{"formula": "purpurite (manganic phosphate)", "xc": "r²SCAN+U", "cell volume [Å³]": 276.7, "number of formula units Z": 4}
{"formula": "hcp cadmium metal", "xc": "OFR2", "cell volume [Å³]": 42.58, "number of atoms in the cell": 2}
{"formula": "Zr₃Fe₄Si₄", "sg": "Immm, no. 71", "xc": "PBE", "cell volume (22 atoms) [Å³]": 317.2, "volume per atom [Å³]": 14.42}
{"formula": "Ga₆AlBi₇", "sg": "R3m, no. 160", "xc": "r²SCAN", "cell volume (hexagonal axes) [Å³]": 1348, "number of atoms in the cell": 42}
{"formula": "Re₂B₃", "sg": "P6₃/mmc, no. 194", "xc": "r²SCAN", "cell volume [Å³]": 96.70, "number of formula units Z": 2, "volume per atom [Å³]": 9.670}
{"formula": "LiGaO2", "sg": "I41/amd", "xc": "PET-OMat-S (machine-learned potential)", "cell volume (Z = 4) [Å³]": 144.8, "volume per atom [Å³]": 9.048}
{"formula": "Hg5S4Se", "sg": "Cm", "xc": "PBEsol", "cell volume (20 atoms) [Å³]": 523.3}
{"formula": "Ca₂STe", "sg": "P4/mmm, no. 123", "xc": "PET-OMAD-S+D3(BJ) (machine-learned potential)", "cell volume [Å³]": 103.3, "number of formula units Z": 1, "volume per atom [Å³]": 25.83}
{"formula": "Sr₃SbBO₃", "sg": "P6₃/mmc, no. 194", "xc": "r²SCAN+rVV10", "cell volume (Z = 2) [Å³]": 333.8}
{"formula": "TiCoNi", "sg": "Imma", "xc": "r²SCAN", "remark": "doubtful", "cell volume (Z = 4) [Å³]": 148.2}
{"formula": "Zr₂O₃Se", "sg": "P2₁, no. 4", "xc": "r²SCAN", "cell volume (12 atoms) [Å³]": 180.0, "volume per atom [Å³]": 15.00}
{"formula": "Ga6PAs5", "sg": "P3m1", "xc": "GFN1-xTB (tight binding)", "cell volume [Å³]": 285.0, "number of atoms in the cell": 12, "volume per atom [Å³]": 23.75}